crystal	symmetry	case	method	remark	result
tetragonal Ca4AsNSe	I4mm	-	DFT-r2SCAN	-	max. EO coefficient rij 2.61 pm/V; (n³r)_max 42.5 pm/V; highest n³r normalized by the relative permittivity in the field direction 2.77 pm/V
Ba2SrIn2As4	C2/m	at 600 K	r2SCAN+rVV10	-	a-axis κph within one 100 nm crystallite 0.60 W m-1 K-1; κL ∥ b (within one 100 nm grain) 1.0 W m-1 K-1; lattice contribution to the thermal conductivity along c within one grain of size 100 nm 0.55 W m-1 K-1
trigonal Al3B3As4Sb2	P3m1	(0001) biaxial strain, ε = -1.5%	DFT-r2SCAN	-	lowest q = 0 optical phonon frequency ν_opt (minus sign if imaginary) 42.78 cm-1
Nb2RuAu	I4/mmm	-	DFT-r2SCAN	-	niobium 4d density of states at the Fermi energy per eV per niobium atom 0.96; ruthenium 4d density of states at the Fermi energy per eV per ruthenium atom 0.65; gold 5d density of states at the Fermi energy per eV per gold atom 0.090
P63mc MoN(10-10) deposited on C2/c Ba2ZnO3(001)	-	-	r2SCAN+rVV10	-	shortest distance across the interface 2.17 Å
Hg0.625Cd0.1875Mg0.1875Se/ZnTe heterojunction, strained to ZnTe (001)	-	-	HSE06 with spin–orbit coupling	-	ΔEc (ZnTe relative to Hg0.625Cd0.1875Mg0.1875Se) 1.840 eV; ΔEv (Hg0.625Cd0.1875Mg0.1875Se relative to ZnTe) -0.510 eV; calculated bandgap of Hg0.625Cd0.1875Mg0.1875Se 0.659 eV; calculated bandgap of ZnTe 1.989 eV
tetragonal LaMn4Al8 intermetallic	I4/mmm	-	DFT-r2SCAN	-	formation energy from the elements -0.34 eV per atom
hexagonal PrAuSn intermetallic	P63/mmc	-	DFT-r2SCAN	-	shear modulus G 35.7 GPa; Young's modulus E 92.8 GPa; Poisson coefficient 0.30; density 9.71 g cm⁻³; hydrostatic bulk modulus 72.4 GPa; universal anisotropy factor AU 0.34
CeAcN2I	P21/m	-	r2SCAN+rVV10	-	absolute value of the nuclear quadrupole coupling constant of iodine 90.4 MHz; position of the highest-frequency peak in the iodine NQR spectrum 24.2 MHz
BaIrO2	Cmcm	-	DFT-r2SCAN	-	zz component of the Ba electric-field-gradient tensor in its principal axis system -14.2 ×10²¹ V/m²; ηQ(Ba) 0.92; absolute value of the nuclear quadrupole coupling constant of barium 81.3 MHz; position of the highest-frequency peak in the barium NQR spectrum 46.0 MHz; zz component of the O electric-field-gradient tensor in its principal axis system -8.60 ×10²¹ V/m²; ηQ(O) 0.22
B2 titanium nickelide	-	-	MS2	in its own antiferromagnetic order	total magnetic moment per atom 0.00 μB per atom
Fm-3m PbSe(100) deposited on Fm-3m NiO(100)	-	-	r2SCAN+rVV10	-	work of separation W_sep 0.939 J/m2; shortest distance across the interface 2.76 Å; interface dipole potential step ΔV -0.550 eV
NiAs-type vanadium monophosphide	-	(0001) surface, terminated by a half layer of P over V	DFT-r2SCAN	-	specific surface energy 2.55 J/m2
Cu2GeO3	Imm2	electrons	HSE06 with spin–orbit coupling	-	Seebeck coefficient at 600 K and a carrier concentration of 1e+18 cm⁻³ -473 μV/K; Seebeck coefficient at 600 K and a carrier concentration of 1e+19 cm⁻³ -278 μV/K; Seebeck coefficient at 600 K and a carrier concentration of 1e+20 cm⁻³ -111 μV/K
monoclinic rubidium rhodium plutonium sulfide (RbRhPuS3)	P21/m	-	r2SCAN+rVV10	-	zz component of the Rb electric-field-gradient tensor in its principal axis system -3.28 ×10²¹ V/m²; ηQ(Rb) 0.21; absolute value of the nuclear quadrupole coupling constant of rubidium 10.6 MHz; position of the highest-frequency peak in the rubidium NQR spectrum 5.34 MHz; zz component of the Rh electric-field-gradient tensor in its principal axis system 7.44 ×10²¹ V/m²; ηQ(Rh) 0.60
Fm-3m Li2O(111)/F-43m BP(111)B heterointerface	-	-	r2SCAN+rVV10 with HSE06 band edges	-	ΔEv (Li2O relative to BP) -2.60 eV; ΔEc (Li2O relative to BP) 2.11 eV